Calculated properties

Crystal; Functional; Remark; Result
MgAg on zinc oxide (10-10); r2SCAN with HSE06 band edges; this method failed its lab check; "ΦBn -0.04 eV; ΦBp 2.54 eV"
ruthenium(0001)/monolayer indium monoselenide; r2SCAN+rVV10 with HSE06 band edges; this method failed a lab check: a barrier's change between two contacts, against spectra; "ΦBn 0.408 eV; ΦBp 2.00 eV"
sodium on gallium arsenide (100); r2SCAN with HSE06 band edges; "this method failed a lab check: a barrier's change between two contacts on one III–V crystal; this method failed a lab check: a barrier's change between two nitrides or other such compounds on Si or Ge"; "ΦBn 0.475 eV; ΦBp 0.751 eV"
monolayer MoSSe (Se side down) on NbS2; r2SCAN+rVV10 with HSE06 band edges; this method failed a lab check: a barrier's change between two contacts, against spectra; "ΦBn 1.80 eV; ΦBp 0.143 eV"
CaAl2 on AlGaN2(10-10); r2SCAN with HSE06 band edges; this method failed its lab check; "ΦBn 1.54 eV; ΦBp 2.64 eV"
R-3 Mo3Te4(01-12) on R-3m RbTmS2(0001); r2SCAN+rVV10 with HSE06 band edges; "this method failed a lab check: a barrier's change between two metals on one substrate; 4f levels left out"; "ΦBn 2.90 eV; ΦBp 0.280 eV"
titanium nitride (001)/zinc blende-type boron nitride (110) interface; r2SCAN+rVV10 with HSE06 band edges; -; ΦBn 1.75 eV
Ru2B3 on diamond(100); r2SCAN with HSE06 band edges; this method failed its lab check; "ΦBn 4.91 eV; ΦBp 0.38 eV"